Calculated properties

1. CoPbLiF6 in P321: PBE+U (remark: another spin order may be lower) total magnetic moment 1.33 μB per formula unit
2. BeGdSi in P-6m2: r2SCAN total magnetic moment 7.61 μB per formula unit
3. La2Rh4FeBi3 in P-4m2: r2SCAN (remark: not the ground state) total magnetic moment 2.78 μB per formula unit
4. Al11Mg17Si in Cm: r2SCAN total magnetic moment 0.00 μB per formula unit
5. Au2PrSi2 in I4/mmm: r2SCAN (remark: 4f moments left out) total magnetic moment 0.00 μB per formula unit
6. CaBa2Si2O7 in P-421m: r2SCAN total magnetic moment 0.00 μB per formula unit
7. BiAl3Zn2Ba4K in Amm2: r2SCAN total magnetic moment 0.00 μB per formula unit
8. AuAgBa3 in Pnma: r2SCAN+rVV10 total magnetic moment 0.00 μB per formula unit